First-principles data

amorphous Y₀.₆Ga₀.₄O₁.₅ on top of ML MoTe₂ by DFT (r2SCAN) (remark: a learned potential made the glass; this method failed its lab check) -> insulator density 5.062 g/cc, electronic dielectric constant of the gate insulator 3.655
amorphous Ta₀.₆Sc₀.₄O₂.₁ on top of 4H-SiC by DFT (r2SCAN) (remark: a learned potential made the glass) -> insulator density 6.029 g/cc, electronic dielectric constant of the gate insulator 3.941
amorphous Hf₀.₉Ca₀.₁O₁.₉ on top of 4H-SiC by DFT (r2SCAN) (remark: a learned potential made the glass) -> insulator density 8.513 g/cc, electronic dielectric constant of the gate insulator 4.005
amorphous Ho₀.₇Ti₀.₃O₁.₂N₀.₃ on top of GaN by DFT (r2SCAN) (remark: a learned potential made the glass) -> insulator density 7.245 g/cc, electronic dielectric constant of the gate insulator 4.579
amorphous P₀.₆Al₀.₄O₂.₁ on top of 4H-SiC by DFT (r2SCAN) (remark: a learned potential made the glass) -> insulator density 2.14 g/cc, electronic dielectric constant of the gate insulator 2.07
amorphous Si0.6Zr0.4O2 on 4H-SiC by DFT (r2SCAN) (remark: a learned potential made the glass) -> insulator density 3.211 g/cc, electronic dielectric constant of the gate insulator 2.837
amorphous Ca₀.₈La₀.₂O₁.₁ on top of Si by DFT (r2SCAN) (remark: a learned potential made the glass; this method failed its lab check) -> insulator density 3.508 g/cc, electronic dielectric constant of the gate insulator 3.336
amorphous SiN₀.₃₆O₁.₄₅ on top of GaN by DFT (r2SCAN) (remark: a learned potential made the glass) -> insulator density 2.407 g/cc, electronic dielectric constant of the gate insulator 2.474